First-principles data

r2SCAN gives WCoPt6 (C2/m) a net moment m per formula unit of 2.39 Bohr magnetons.
r2SCAN predicts that MnPtGe (Pnma) has a net moment m per formula unit of 0.00 Bohr magnetons.
r2SCAN gives Na2SnOsO6 (P2_1/c) a net moment m per formula unit of 2.0 Bohr magnetons.
r2SCAN predicts that NaW2O5(AsO4) (P2_12_12_1) has a net moment m per formula unit of 0.00 Bohr magnetons.
r2SCAN gives Ni5Ge3 (P-62m) a net moment m per formula unit of 0.00 Bohr magnetons.
r2SCAN gives SrLaO2(O2) (Cm) (remark: the magnetic order is undecided) a net moment m per formula unit of 1.00 Bohr magnetons.
r2SCAN predicts that Li6Ba8Mg2NF23 (Immm) has a net moment m per formula unit of 0.00 Bohr magnetons.
r2SCAN gives Na3YbF6 (P21/c) a net moment m per formula unit of 1.0 Bohr magnetons.